Simulation summary

| Formula | Space group | System | Functional | Remark | Result |
|---|---|---|---|---|---|
| monoclinic Bi2MgO4 | No. 12 | antisite Mg on the Bi sublattice (Mg_Bi) | HSE06 | further charges may be stable | charge-state transition level (+/-) referenced to the VBM 0.54 eV; charge-state transition level (+/-) under the CBM 2.69 eV |
| zinc-blende InP | No. 216 | In vacancy paired with O at the P position (V_In–O_P) | HSE06 | O_P–v_In can rearrange into a lower defect | charge-state transition level (0/-) referenced to the VBM 0.36 eV; charge-state transition level (0/-) under the CBM 1.00 eV; charge-state transition level (-/2-) referenced to the VBM 0.69 eV; charge-state transition level (-/2-) under the CBM 0.66 eV |
| hexagonal Hf2N2Se | No. 194 | Cr at the Hf position (Cr_Hf) | r2SCAN with HSE06 band edges | - | charge-state transition level (0/-) referenced to the VBM 0.65 eV; charge-state transition level (0/-) under the CBM 0.82 eV; charge-state transition level (-/2-) referenced to the VBM 1.27 eV; charge-state transition level (-/2-) under the CBM 0.20 eV |
| tetragonal Ag2MgSnS4 | No. 82 | Mn at the Sn position (Mn_Sn) | HSE06 | - | charge-state transition level (0/-) referenced to the VBM 0.66 eV; charge-state transition level (0/-) under the CBM 1.27 eV; charge-state transition level (-/2-) referenced to the VBM 1.30 eV; charge-state transition level (-/2-) under the CBM 0.63 eV |
| monoclinic TiSn9O20 | No. 12 | Ti vacancy (V_Ti) | HSE06 | - | charge-state transition level (0/-) referenced to the VBM 1.96 eV; charge-state transition level (0/-) under the CBM 1.31 eV; charge-state transition level (-/3-) referenced to the VBM 2.00 eV; charge-state transition level (-/3-) under the CBM 1.27 eV; charge-state transition level (3-/4-) referenced to the VBM 2.22 eV; charge-state transition level (3-/4-) under the CBM 1.05 eV |
| orthorhombic BaZnSnS4 | No. 43 | antisite Zn on the Sn sublattice (Zn_Sn), 16b site (0.07, 0.38, 0.29) | r2SCAN+rVV10 with HSE06 band edges | further charges may be stable | charge-state transition level (2+/0) referenced to the VBM 0.52 eV; charge-state transition level (2+/0) under the CBM 2.89 eV; charge-state transition level (-/2-) referenced to the VBM 1.86 eV; charge-state transition level (-/2-) under the CBM 1.56 eV |
| orthorhombic SrLaGa3O7 | No. 35 | Zr at the La position (Zr_La) | DD-RSH-CAM | - | charge-state transition level (+/-) referenced to the VBM 5.84 eV; charge-state transition level (+/-) under the CBM 0.93 eV |
| Si42.86N57.14 glass (at.%) | - | Sn at the Si position (Sn_Si), average over sites | HSE06 | this method failed its lab check in oxides; a learned potential made the glass | charge-state transition level (0/-) referenced to the VBM 2.75 eV; charge-state transition level (0/-) under the CBM 1.45 eV; charge-state transition level (-/2-) referenced to the VBM 2.43 eV; charge-state transition level (-/2-) under the CBM 1.78 eV; charge-state transition level (0/2-) referenced to the VBM 2.59 eV; charge-state transition level (0/2-) under the CBM 1.62 eV |